First-principles data

Crystal & Symmetry & Functional & Remark & Result \\
\hline
Cu2AuS2 & #139 & r2SCAN+D3(BJ) & - & unit-cell volume (Z = 2) 166.6 Å³; volume per atom 16.66 Å³ \\
Ca2N & #166 & vdW-DF-cx & - & unit-cell volume (hexagonal axes, 9 atoms) 209.0 Å³ \\
Zn2SnCs2Te4 & #12 & HSE06 & - & unit-cell volume 659.5 Å³; number of atoms in the cell 18; volume per atom 36.64 Å³ \\
Li8SO3 & Pm-3m & PBE & - & unit-cell volume (12 atoms) 119.9 Å³ \\
ZnMg3N & #221 & PBEsol & - & unit-cell volume 76.81 Å³; number of formula units Z 1 \\
CAl4I6O & #160 & r2SCAN+D3(BJ) & - & unit-cell volume (hexagonal axes, Z = 3) 1265 Å³ \\
SrHF & #216 & PBEsol & - & unit-cell volume (Z = 4) 192.3 Å³ \\
Ga2Zn2O5 & #63 & r2SCAN & - & unit-cell volume (72 atoms) 801.4 Å³ \\
Nd3Fe4Ni9B2 & P6/mmm & PBE & - & unit-cell volume 244.8 Å³; number of formula units Z 1 \\
ordered Sn0.125Ge0.25Si0.625 & #8 & GFN1-xTB (tight binding) & - & unit-cell volume 377.9 Å³; number of atoms in the cell 16; volume per atom 23.62 Å³ \\
W3Re2B4C3 & R3m & r2SCAN & - & unit-cell volume (hexagonal axes, Z = 6) 697.0 Å³ \\
AlRhTaTi & #99 & r2SCAN & - & unit-cell volume (Z = 1) 63.09 Å³ \\
Cu3Mn4LuO12 & #204 & PBEsol & doubtful & unit-cell volume (40 atoms) 366.1 Å³ \\
CrKRb2I6 & #148 & r2SCAN+U+rVV10 & - & unit-cell volume (hexagonal axes, 30 atoms) 1250 Å³ \\
Zr2GeO2 & #2 & r2SCAN & - & unit-cell volume 1194 Å³; number of atoms in the cell 80 \\
ordered AlP0.4As0.6 & #44 & PET-MAD-S 1.6+D3(BJ) (machine-learned potential) & - & unit-cell volume (20 atoms) 432.4 Å³ \\